First-principles data

Formula & Space group & Functional & Remark & Result \\
\hline
zinc dichloride & No. 137 & HSE06+D3(BJ) & - & unit cell volume (6 atoms) 142.6 Å³ \\
MnPb & No. 221 & DFT (PBEsol) & - & conventional cell volume (Z = 1) 41.32 Å³; volume per atom 20.66 Å³ \\
Mo$_2$W$_2$Se$_7$S & No. 8 & DFT-LDA & - & volume of the unit cell 463.9 Å³; number of formula units Z 2; volume per atom 19.33 Å³ \\
Cd$_2$Mg$_3$Zn$_5$Te$_{10}$ & No. 6 & PET-OMat-S (machine-learned potential) & - & cell volume (20 atoms) 647.3 Å³ \\
Mn$_3$Fe$_4$ & No. 107 & MEAM (force field) & - & volume of the conventional unit cell 168.8 Å³; number of atoms in the cell 14 \\
Pb$_2$MnTeO$_6$ & No. 225 & PET-OMat-S (machine-learned potential) & not the ground state & unit cell volume (40 atoms) 550.0 Å³; volume per atom 13.75 Å³ \\
Ca2CoNi3 & C2/m & DFT (PBEsol) & - & unit cell volume (Z = 2) 176.0 Å³; volume per atom 14.66 Å³ \\
GeAs & I4mm & GAM & - & unit cell volume 89.98 Å³; number of formula units Z 2 \\
Cd$_2$Sn$_2$As$_2$BiSb & No. 5 & DFT-LDA & - & volume of the conventional unit cell 490.2 Å³; number of atoms in the cell 16; volume per atom 30.64 Å³ \\
In$_{11}$Ga$_{12}$Sn$_2$P$_{23}$ & No. 156 & HSE06 hybrid DFT & - & cell volume V (Z = 1) 1122 Å³ \\
RuCoSi & No. 129 & mBEEF & doubtful & cell volume (Z = 2) 70.71 Å³; volume per atom 11.78 Å³ \\
LaYOs2Ge2Si4 & Amm2 & DFT (PBEsol) & - & volume of the unit cell 360.4 Å³; number of atoms in the cell 20 \\
Cs4OCl2 & I4/mmm & DFT (PBEsol) & - & volume of the conventional unit cell 554.6 Å³; number of formula units Z 2 \\
Pd$_3$PtAu$_2$ & No. 65 & r2SCAN meta-GGA & - & unit cell volume 189.6 Å³; number of formula units Z 2 \\
WReSe$_3$Te & No. 156 & rev-vdW-DF2 & - & cell volume V 131.5 Å³; number of formula units Z 1 \\
7M weberite calcium pyrotantalate & - & HSEsol & - & cell volume V 3887 Å³; number of atoms in the cell 308 \\
Ga$_6$AlN$_2$As$_5$ & No. 8 & GFN1-xTB (tight binding) & - & unit cell volume 559.7 Å³; number of atoms in the cell 28 \\
PdPt$_2$ & No. 194 & EAM (force field) & - & volume of the conventional unit cell (6 atoms) 92.27 Å³ \\
MoSn3S8 & P3m1 & rev-vdW-DF2 & - & cell volume V (12 atoms) 261.5 Å³ \\
rocksalt hafnium mononitride & - & DFT (PBE) & - & unit cell volume 94.45 Å³; number of atoms in the cell 8 \\
Hf$_2$ZrFe$_9$ & No. 166 & r2SCAN meta-GGA & - & volume of the conventional unit cell (hexagonal axes, Z = 3) 502.6 Å³ \\
La2NiTiO6 & P4/mmm & DFT (PBEsol) & - & unit cell volume 115.2 Å³; number of atoms in the cell 10 \\
Ti$_6$NbMoGe$_4$ & No. 12 & PET-OMat-S (machine-learned potential) & - & conventional cell volume 383.9 Å³; number of formula units Z 2 \\
Sn$_2$SiGeS$_4$Se$_4$ & No. 5 & r2SCAN meta-GGA & - & unit cell volume 670.8 Å³; number of formula units Z 2 \\
Na$_3$(CO$_3$)F & No. 24 & r2SCAN meta-GGA & - & unit cell volume (Z = 4) 389.4 Å³ \\
NbMoN$_2$ & No. 25 & DFT (PBEsol) & - & volume of the unit cell 40.88 Å³; number of formula units Z 1 \\
Lu$_2$Sn & No. 194 & HSE06 hybrid DFT & - & cell volume V 156.3 Å³; number of atoms in the cell 6 \\
KSi2P3 & C2/c & r2SCAN meta-GGA & - & conventional cell volume 2170 Å³; number of atoms in the cell 96 \\
MgCd2ZnS3O & Pm & MACE-MPA-0 (machine-learned potential) & - & unit cell volume 168.9 Å³; number of atoms in the cell 8; volume per atom 21.11 Å³ \\
PbSeS & No. 31 & sX-LDA & - & volume of the conventional unit cell 171.5 Å³; number of formula units Z 2; volume per atom 28.59 Å³ \\
NaInSbH & No. 186 & HSE06 hybrid DFT & - & unit cell volume 200.0 Å³; number of formula units Z 2 \\
Ba$_3$SrNb$_2$O$_9$ & No. 164 & DFT (PBEsol) & - & conventional cell volume (15 atoms) 231.9 Å³ \\